InGa5N6 [Cm] | DFT (PBE) | volume of the conventional unit cell (Z = 2): 298.4 Å³ | volume per atom: 12.43 Å³
Cm2AgAl [Fm-3m] | r2SCAN meta-GGA | unit-cell volume: 397.1 Å³ | number of atoms in the cell: 16
tetragonal N<sub>2</sub>OSnZn<sub>2</sub> [No. 119] | r2SCAN meta-GGA | volume of the unit cell: 154.7 Å³ | number of atoms in the cell: 12 | volume per atom: 12.89 Å³
cubic ordered FeSi<sub>0.75</sub>Ge<sub>0.25</sub> [No. 229] | DFT (PBEsol) | conventional cell volume: 171.3 Å³ | number of atoms in the cell: 16 | volume per atom: 10.70 Å³
Ga4Al2PSb5 [P3m1] | PET-OMAD-S (machine-learned potential) | cell volume V: 325.2 Å³ | number of formula units Z: 1
antifluorite Na2Se [Fm-3m] | DFT (PBE) | conventional cell volume (12 atoms): 322.3 Å³
tetragonal GeHf<sub>2</sub>SiTi<sub>2</sub> [No. 99] | HSE06 hybrid DFT | unit cell volume: 104.5 Å³ | number of atoms in the cell: 6
rhombohedral In<sub>3</sub>O<sub>6</sub>Sc [No. 146] | r2SCAN meta-GGA | unit cell volume (hexagonal axes): 377.3 Å³ | number of atoms in the cell: 30 | volume per atom: 12.58 Å³
CoNiPd2Cu [I4mm] | r2SCAN meta-GGA | volume of the unit cell: 126.5 Å³ | number of formula units Z: 2
hexagonal PdSiSr [No. 194] | optB86b-vdW | volume of the conventional unit cell: 139.9 Å³ | number of atoms in the cell: 6 | volume per atom: 23.31 Å³
MgZn2S3 [I-4m2] | DFT (PBEsol) | cell volume V (Z = 2): 243.5 Å³ | volume per atom: 20.29 Å³
rhombohedral MgN<sub>2</sub>Ta [No. 166] | DFT (PBEsol) | unit cell volume (hexagonal axes, Z = 3): 123.4 Å³
orthorhombic Ag<sub>3</sub>BiSe<sub>4</sub> [No. 25] | r2SCAN meta-GGA | volume of the conventional unit cell: 227.1 Å³ | number of formula units Z: 1
tetragonal AlAuHf<sub>2</sub> [No. 139] | vdW-DF3-opt1 | unit-cell volume: 146.9 Å³ | number of atoms in the cell: 8
cubic GeIrTi [No. 216] | vdW-DF3-opt2 | unit cell volume (Z = 4): 207.8 Å³
monoclinic Ca<sub>4</sub>ScSe<sub>6</sub>Y [No. 12] | r2SCAN meta-GGA | unit cell volume: 586.6 Å³ | number of formula units Z: 2
tetragonal FePd<sub>3</sub> [No. 123] | DFT (PBEsol) (remark: not the ground state) | cell volume V (Z = 1): 55.58 Å³ | volume per atom: 13.90 Å³
Mn$_2$O$_3$(OH) [C2/m] | r2SCAN+U | cell volume V (Z = 4): 288.1 Å³
SrPb4S5 [Immm] | BEEF-vdW | volume of the conventional unit cell (Z = 2): 557.8 Å³
monoclinic Br<sub>2</sub>I<sub>3</sub>InK<sub>4</sub> [No. 12] | r2SCAN meta-GGA | volume of the unit cell (20 atoms): 821.3 Å³
La3AlB [Pm-3m] | MS2 | unit cell volume: 146.3 Å³ | number of atoms in the cell: 5
Cs4Na2Li2TeSe3 [Fmm2] | DFT (PBEsol) | unit cell volume (48 atoms): 1545 Å³
tetragonal CdLaMg<sub>4</sub> [No. 123] | DFT (PBEsol) | conventional cell volume (Z = 1): 144.4 Å³
rhombohedral AgBi<sub>3</sub>Sn<sub>2</sub> [No. 160] | r2SCAN+rVV10 | conventional cell volume (hexagonal axes, 72 atoms): 2321 Å³
orthorhombic LiO<sub>4</sub>SiV [No. 63] | r2SCAN meta-GGA | unit cell volume (28 atoms): 271.0 Å³
trigonal CuIO<sub>6</sub>Sr [No. 149] | DFT (PBEsol) | cell volume V: 122.3 Å³ | number of atoms in the cell: 9 | volume per atom: 13.59 Å³
cubic H<sub>6</sub>IrNaY [No. 216] | r2SCAN meta-GGA | unit-cell volume (36 atoms): 352.1 Å³ | volume per atom: 9.780 Å³
cubic AlGePt [No. 216] | r2SCAN meta-GGA | unit cell volume: 208.1 Å³ | number of atoms in the cell: 12
monoclinic Ge<sub>3</sub>Se<sub>4</sub>Sn [No. 6] | DFT (PBEsol) | unit cell volume: 184.0 Å³ | number of formula units Z: 1 | volume per atom: 23.00 Å³
hexagonal Br<sub>2</sub>IK [No. 194] | WC | cell volume (Z = 2): 388.9 Å³
CsSmCdSe3 [Cmcm] | AM05 | unit-cell volume (Z = 4): 779.0 Å³
hexagonal AgInZn [No. 187] | DFT (PBEsol) | cell volume: 56.28 Å³ | number of formula units Z: 1 | volume per atom: 18.76 Å³